Simulation summary

- wurtzite magnesium telluride (P6_3mc), Mg-site Sc: DFT-HSE06 (+/0) charge transition level above the VBM 2.31 eV, (+/0) charge transition level below the CBM 1.07 eV